With DFT-r2SCAN, we obtain for Mg$_2$TiSn [P4/mmm] an interband ε$_2$ at 0.5 eV of 15, an interband ε$_2$ at 0.75 eV of 13, an interband ε$_2$ at 1 eV of 17, an interband ε$_2$ at 1.25 eV of 22, an interband ε$_2$ at 1.5 eV of 30 and an interband ε$_2$ at 2 eV of 22.
Calculations on AuInS$_2$ [P2/c] with DFT-r2SCAN yield a S 3p-band center vs. VBM (occupied states) of -3.10 eV.
Calculations on ScRu$_4$B$_4$ [I4$_1$/acd] with DFT-r2SCAN yield a 3d-projected local density of states at the Fermi level per eV per scandium atom of 0.85, a 4d-projected local density of states at the Fermi level per eV per ruthenium atom of 1.25 and a 2p-projected local density of states at the Fermi level per eV per boron atom of 0.23.
With r2SCAN+rVV10, we obtain for C$_{12}$H$_{16}$Cl$_3$N$_8$Rh [P$\bar{1}$] a Bader volume averaged over Rh sites of 12.3 Å^3, a Bader volume averaged over C sites of 11.2 Å^3, a Bader volume averaged over N sites of 11.5 Å^3, a Bader volume averaged over H sites of 5.2 Å^3 and a Bader volume averaged over Cl sites of 31.5 Å^3.
Calculations on AgOF [P$\bar{1}$] with DFT-HSE06 yield a calculated lowest direct bandgap of 2.05 eV.
With r2SCAN with hybrid band edges, we obtain for the interface between a-Si$_{0.8}$Sm$_{0.2}$O$_{1.9}$ and 4H-SiC (remark: a learned potential made the glass; 4f levels left out) a valence band offset (hole barrier) of 2.708 eV.
With r2SCAN+rVV10 shifted to the HSE06 gap, we obtain for C$_{28}$H$_{28}$Cu$_2$I$_2$N$_6$S$_2$ [P$\bar{1}$] a RI at 589 nm (vibration direction 49° from b) of 1.71, a principal refractive index at 589 nm (44° from a) of 2.03 and a 589 nm refractive index for polarization 36° off the c-axis of 2.15.
With DFT-r2SCAN, we obtain for LaCo$_2$GeSi [I4mm] an E$_{form}$ of -0.59 eV/atom.